We ran r²SCAN on Sc8Si3AsTe4 (R-3m, No. 166) and found that its interband ε2 (0.5 eV) is 0.71, its interband ε2 (0.75 eV) is 3.3, its interband ε2 (1 eV) is 9.7, its interband ε2 (1.25 eV) is 14, its interband ε2 (1.5 eV) is 17 and its interband ε2 (2 eV) is 14.
When LiGdCu2P2 (P-3m1, No. 164) is calculated with r²SCAN, the interband ε2 (3 eV) is 12 and the interband ε2 (5 eV) is 9.4.
When YNi2Sn (P63/mmc, No. 194) is calculated with r²SCAN, the interband ε2 (0.5 eV) is 42, the interband ε2 (0.75 eV) is 38, the interband ε2 (1 eV) is 22, the interband ε2 (1.25 eV) is 20, the interband ε2 (1.5 eV) is 17 and the interband ε2 (2 eV) is 12.
When ZrPdAgZn (F-43m) is calculated with r²SCAN, the interband ε2 (0.5 eV) is 102, the interband ε2 (0.75 eV) is 46, the interband ε2 (1 eV) is 24, the interband ε2 (1.25 eV) is 15, the interband ε2 (1.5 eV) is 12 and the interband ε2 (2 eV) is 11.
We ran r²SCAN on Mg3PdAu2Ga3 (P-62m) and found that its interband ε2 (3 eV) is 14 and its interband ε2 (5 eV) is 4.4.
When SrCoP (P4/nmm) is calculated with r²SCAN+rVV10, the interband ε2 (3 eV) is 4.7 and the interband ε2 (5 eV) is 5.4.
When Zr5Nb (Cmmm, No. 65) is calculated with r²SCAN, the interband ε2 (0.5 eV) is 100, the interband ε2 (0.75 eV) is 64, the interband ε2 (1 eV) is 43, the interband ε2 (1.25 eV) is 29, the interband ε2 (1.5 eV) is 21 and the interband ε2 (2 eV) is 16.
We ran r²SCAN on Zr7PS12 (R-3, No. 148) and found that its interband ε2 (0.5 eV) is 3.7, its interband ε2 (0.75 eV) is 2.2, its interband ε2 (1 eV) is 1.4, its interband ε2 (1.25 eV) is 1.7, its interband ε2 (1.5 eV) is 2.6 and its interband ε2 (2 eV) is 5.2.
When PdAg5Au2 (Cm, No. 8) is calculated with r²SCAN, the interband ε2 (0.5 eV) is 116, the interband ε2 (0.75 eV) is 41, the interband ε2 (1 eV) is 16, the interband ε2 (1.25 eV) is 8.0, the interband ε2 (1.5 eV) is 7.1 and the interband ε2 (2 eV) is 8.0.
We ran r²SCAN on HfFeRhSn (F-43m, No. 216) and found that its interband ε2 (3 eV) is 14 and its interband ε2 (5 eV) is 12.
When FeCo4 (R-3m) is calculated with r²SCAN, the interband ε2 (3 eV) is 18 and the interband ε2 (5 eV) is 4.5.
When Zr3Ta2Ga3 (P63/mcm) is calculated with r²SCAN, the interband ε2 (0.5 eV) is 35, the interband ε2 (0.75 eV) is 28, the interband ε2 (1 eV) is 28, the interband ε2 (1.25 eV) is 26, the interband ε2 (1.5 eV) is 26 and the interband ε2 (2 eV) is 26.
When Y6GeSe3S2 (C2/m, No. 12) is calculated with r²SCAN, the interband ε2 (0.5 eV) is 20, the interband ε2 (0.75 eV) is 11, the interband ε2 (1 eV) is 14, the interband ε2 (1.25 eV) is 5.9, the interband ε2 (1.5 eV) is 3.4 and the interband ε2 (2 eV) is 2.6.
When MgNb3Ru4 (I4/mmm, No. 139) is calculated with r²SCAN, the interband ε2 (0.5 eV) is 66, the interband ε2 (0.75 eV) is 41, the interband ε2 (1 eV) is 31, the interband ε2 (1.25 eV) is 29, the interband ε2 (1.5 eV) is 28 and the interband ε2 (2 eV) is 36.
We ran r²SCAN on Y6PdAg5 (Cmmm, No. 65) and found that its interband ε2 (3 eV) is 5.0 and its interband ε2 (5 eV) is 6.4.
We ran r²SCAN on Ta2Al4C5 (R-3m) and found that its interband ε2 (3 eV) is 8.8 and its interband ε2 (5 eV) is 9.2.